Crystal  Space group  Method  Result
OsSbS  P21/c  vdW-DF3-opt2  volume of the conventional unit cell (12 atoms) 225.0 Å³
hexagonal RbH  P6_3/mmc  LDA  unit cell volume (4 atoms) 118.0 Å³; volume per atom 29.49 Å³
TiRh2Al3  Pm  LDA  volume of the conventional unit cell 84.67 Å³; number of formula units Z 1
tetragonal ZnHfTe  P4/nmm  PBEsol  conventional cell volume 124.0 Å³; number of formula units Z 2
trigonal Li3ScBi2  P-3m1  r2SCAN  conventional cell volume 126.9 Å³; number of formula units Z 1
orthorhombic WMoIrPt  Pmm2  rVV10  cell volume (4 atoms) 62.87 Å³
In2GaSb3  I-4m2  r2SCAN+rVV10  cell volume (Z = 2) 390.4 Å³
triclinic Ca2CuMoO6  P-1  r2SCAN+U  volume of the unit cell 232.0 Å³; number of atoms in the cell 20
rock-salt TiC  Fm-3m  TPSS  volume of the conventional unit cell (8 atoms) 81.33 Å³
triclinic Zr4Mo  P-1  r2SCAN  unit cell volume 213.4 Å³; number of atoms in the cell 10
cubic perovskite TlCdCl3  -  PBEsol  unit cell volume 135.5 Å³; number of atoms in the cell 5; volume per atom 27.10 Å³
trigonal BiSnTe  P-3m1  r2SCAN  unit-cell volume 197.6 Å³; number of atoms in the cell 6
tetragonal BaSmCu2O5  P4/mmm  r2SCAN  unit-cell volume 114.3 Å³; number of atoms in the cell 9; volume per atom 12.70 Å³
ZrTi2GaC  P4/mmm  r2SCAN  unit cell volume (5 atoms) 78.30 Å³
Cs2NaLi4SbTe2  R3m  HSE06+D3  conventional cell volume (hexagonal axes) 838.2 Å³; number of atoms in the cell 30
BaTm2S4  Pnma  r2SCAN  volume of the conventional unit cell (28 atoms) 698.3 Å³
rock-salt LaSb  Fm-3m  PBEsol  volume of the conventional unit cell 268.6 Å³; number of formula units Z 4
rhombohedral Pt3Pd5  R-3m  HSE06  cell volume V (hexagonal axes) 357.6 Å³; number of formula units Z 3
tetragonal Ba2HfO4  I4/mmm  optB88-vdW  volume of the unit cell (Z = 2) 237.7 Å³
triclinic SnTeSe  P1  vdW-DF3-opt2  cell volume V (9 atoms) 252.4 Å³
orthorhombic CaZnO2  Pnma  r2SCAN  unit cell volume (Z = 4) 190.2 Å³
tetragonal NbNi  P4/mmm  r2SCAN  volume of the conventional unit cell 28.03 Å³; number of formula units Z 1
Cu2CdPbSTe3  Cm  HSE06  unit cell volume (16 atoms) 459.7 Å³
NaIn2GaI4  P2/m  PET-MAD-S 1.6 (machine-learned potential)  volume of the unit cell 304.9 Å³; number of atoms in the cell 8; volume per atom 38.11 Å³
infinite-layer CaCuO2  -  r2SCAN  unit cell volume (4 atoms) 46.56 Å³
monoclinic Cs2LaBiS4  P2/m  PBEsol+D3(BJ)  unit cell volume 235.2 Å³; number of formula units Z 1
SnGe2Si  Pna21  r2SCAN  volume of the conventional unit cell (48 atoms) 1182 Å³; volume per atom 24.63 Å³
HfZr3O8  P1  r2SCAN  cell volume 140.9 Å³; number of atoms in the cell 12
monoclinic Sc2Hf2N3  C2/m  r2SCAN  volume of the unit cell 185.1 Å³; number of formula units Z 2
monoclinic Ba4GeBr3  P2/c  r2SCAN+rVV10  unit-cell volume (Z = 2) 599.8 Å³
orthorhombic CuGeO3  Pmma  r2SCAN+rVV10  unit cell volume (Z = 2) 116.9 Å³
Li5Pd3H5  P4/mmm  r2SCAN  conventional cell volume (13 atoms) 129.3 Å³